First-principles data

[r2SCAN+rVV10] CaPtP in I41md: cell volume V (Z = 4) = 231.8 Å³, volume per atom = 19.32 Å³